Calculated properties

Rb2O2H2SeCl4 (space group Cmc21), n-type carriers; HSE06 + SOC; Seebeck coefficient at 300 K and a carrier concentration of 1e+18 cm⁻³: -625 uV/K; Seebeck coefficient at 300 K and a carrier concentration of 1e+19 cm⁻³: -428 uV/K; Seebeck coefficient at 300 K and a carrier concentration of 1e+20 cm⁻³: -236 uV/K; Seebeck coefficient at 300 K and a carrier concentration of 1e+21 cm⁻³: -80 uV/K
CrO3 (space group Ama2), electrons; HSE06 + SOC (remark: The electrons are so heavy that they may hop rather than move in bands, which the calculation assumes); Seebeck coefficient at 300 K and a carrier concentration of 1e+18 cm⁻³: -791 uV/K; Seebeck coefficient at 300 K and a carrier concentration of 1e+19 cm⁻³: -593 uV/K; Seebeck coefficient at 300 K and a carrier concentration of 1e+20 cm⁻³: -394 uV/K; Seebeck coefficient at 300 K and a carrier concentration of 1e+21 cm⁻³: -198 uV/K
Cu2MgSnTe4 (space group I-42m), electrons; HSE06 + SOC; Seebeck coefficient at 300 K and a carrier concentration of 1e+18 cm⁻³: -405 uV/K; Seebeck coefficient at 300 K and a carrier concentration of 1e+19 cm⁻³: -215 uV/K; Seebeck coefficient at 300 K and a carrier concentration of 1e+20 cm⁻³: -74 uV/K; Seebeck coefficient at 300 K and a carrier concentration of 1e+21 cm⁻³: -30 uV/K
Cs2B12H12 (space group Fm-3), electrons; r2SCAN + SOC; Seebeck coefficient at 300 K and a carrier concentration of 1e+18 cm⁻³: -419 uV/K; Seebeck coefficient at 300 K and a carrier concentration of 1e+19 cm⁻³: -227 uV/K; Seebeck coefficient at 300 K and a carrier concentration of 1e+20 cm⁻³: -76 uV/K